With r²SCAN, we obtain for MgPdSn2 (Cmcm, No. 63) a states at the Fermi level of 0.33 per eV per atom.

Calculations on Y2BC (C2/m, No. 12) with r2SCAN+rVV10 yield a states at the Fermi level of 0.40 per eV per atom.

With r²SCAN, we obtain for V2Ru3Ir3 (P-6m2, No. 187) a states at the Fermi level of 1.02 per eV per atom.

Calculations on La2NiSi3 (Fmmm, No. 69) with r²SCAN yield a states at the Fermi level of 0.66 per eV per atom.

With r²SCAN, we obtain for Zr2Mo (Cmcm, No. 63) a states at the Fermi level of 1.02 per eV per atom.

Calculations on YPt2Al3 (C2/m) with r²SCAN yield a states at the Fermi level of 0.42 per eV per atom.

Calculations on LaAg3Ga (Cmcm) with r²SCAN yield a states at the Fermi level of 0.50 per eV per atom.

With r2SCAN+rVV10, we obtain for CrSeS (R3m, No. 160) a states at the Fermi level of 0.52 per eV per atom.

Calculations on Ti2Rh5Ge (Pbam) with r²SCAN yield a states at the Fermi level of 0.42 per eV per atom.

Calculations on MoCr8 (I4/mmm, No. 139) with r²SCAN yield a states at the Fermi level of 0.16 per eV per atom.

Calculations on ordered In1.5Ga4.5Sn (Immm, No. 71) with r²SCAN yield a states at the Fermi level of 0.37 per eV per atom.

Calculations on EuAu5Ga (I-4m2, No. 119) with r²SCAN yield a states at the Fermi level of 0.41 per eV per atom.

Calculations on Mg4Ir2InSi (P-6m2) with r²SCAN yield a states at the Fermi level of 0.59 per eV per atom.

Calculations on Ca16PdAl12 (Cm, No. 8) with r²SCAN yield a states at the Fermi level of 0.42 per eV per atom.

Calculations on Y3Mg3Rh2Au (P-62m, No. 189) with r²SCAN yield a states at the Fermi level of 0.58 per eV per atom.

Calculations on Fe5Al3 (Cmmm) with r²SCAN yield a states at the Fermi level of 0.66 per eV per atom.